Simulation summary

| crystal | space group | theory | result |
|---|---|---|---|
| In2AgNaS4 | I-4 | PBEsol | cell volume V 401.3 Å³; number of atoms in the cell 16 |
| MgCd5Se4Te2 | P3m1 | r²SCAN | cell volume V (12 atoms) 366.0 Å³ |
| HgZnSSe | R3m | RPBE | cell volume V (hexagonal axes, 12 atoms) 310.7 Å³; volume per atom 25.89 Å³ |
| Ga2Al2BaO7 | P63/m | HSE06 | cell volume V 292.9 Å³; number of formula units Z 2 |
| Mo3WTe2Se2S4 | P3m1 | r²SCAN+rVV10 | cell volume V (12 atoms) 244.8 Å³ |
| α-quartz GeO2 | P3121 | PET-OMAD-S (machine-learned potential) | cell volume V 122.4 Å³; number of formula units Z 3 |
| Zn3P2O8 | P-1 | PBEsol | cell volume V 288.9 Å³; number of formula units Z 2 |
| C40 WSi2 | - | r²SCAN | cell volume V 120.0 Å³; number of atoms in the cell 9 |
| Ti2TaAu2N2 | P63/mmc | r²SCAN | cell volume V 184.7 Å³; number of atoms in the cell 14 |
| MoNb3C4 | Pm-3m | r²SCAN | cell volume V (8 atoms) 88.16 Å³ |
| Ni2Pd3PtFe2 | Amm2 | PET-OMat-S (machine-learned potential) | cell volume V 217.1 Å³; number of atoms in the cell 16; volume per atom 13.57 Å³ |
| Zr6RaO13 | P-1 | r²SCANh | cell volume V 561.6 Å³; number of atoms in the cell 40 |
| HfO2 | C2/m | MACE-MPA-0 (machine-learned potential) | cell volume V (24 atoms) 354.7 Å³ |
| Na2InSbS4 | R-3m | r²SCAN | cell volume V (hexagonal axes) 526.6 Å³; number of atoms in the cell 24 |
| AlRh2Ti | P4/mmm | HSE06 | cell volume V 55.90 Å³; number of formula units Z 1; volume per atom 13.98 Å³ |
| β-SbO2 | C2/c | PBE | cell volume V (24 atoms) 324.2 Å³ |